Simulation summary

stannite ZnCu2SiTe4; r2SCAN, harmonic, at constant volume; harmonic vibrational heat capacity at 298 K calculated with r2SCAN: 189.6 J/(mol K)